Within DFT-r2SCAN, Zn$_{17}$Ba$_2$ in R$\bar{3}$m, #166 is found to have a DOS(E$_F$) of 0.34 per eV per atom.

Hf3TaMn3Fe5 in P3m1 was studied in DFT-r2SCAN, where its DOS(E$_F$) equals 0.50 per eV per atom.